1. Cu$_{2}$CdGeS$_{4}$ (space group I-42m, #121): hybrid DFT (HSE06) unit-cell volume 321.5 Å³, number of atoms in the cell 16
2. Zr₂InCBi (space group R3m): DFT (r2SCAN) unit-cell volume (hexagonal axes) 312.0 Å³, number of atoms in the cell 15
3. ε-Fe$_{3}$N: DFT (PBEsol) unit-cell volume (8 atoms) 76.86 Å³, volume per atom 9.607 Å³
4. Cs₂NaYSb₂ (space group Ibam): r2SCAN+rVV10 unit-cell volume (Z = 4) 990.2 Å³
5. YCuIn$_{3}$ (space group I4mm, #107): PET-MAD-S 1.6 (machine-learned potential) unit-cell volume (10 atoms) 225.5 Å³
6. In$_{2}$GaAlSb$_{4}$ (space group Cm, #8): DFT (PBE) unit-cell volume (16 atoms) 530.2 Å³
7. ZnWO4 (space group P1): hybrid DFT (HSE06) unit-cell volume (24 atoms) 284.1 Å³, volume per atom 11.84 Å³
8. Ti2IrGe2 (space group P4/mnc): DFT (r2SCAN) unit-cell volume (20 atoms) 305.3 Å³, volume per atom 15.27 Å³
9. Cs$_{2}$NaTl$_{3}$I$_{6}$ (space group C2/m, #12): r2SCAN+rVV10 unit-cell volume 1081 Å³, number of atoms in the cell 24
10. T2-MgAl$_{2}$C$_{2}$ (space group P-3m1, #164): SevenNet-l3i5 (machine-learned potential) unit-cell volume 57.88 Å³, number of atoms in the cell 5, volume per atom 11.58 Å³
11. CsBiS$_{2}$ (space group R3m, #160): PET-OMat-S (machine-learned potential) unit-cell volume (hexagonal axes) 375.6 Å³, number of atoms in the cell 12, volume per atom 31.30 Å³
12. TiMoSe$_{2}$ (space group P-3m1, #164): PET-OMat-S (machine-learned potential) unit-cell volume 67.72 Å³, number of atoms in the cell 4, volume per atom 16.93 Å³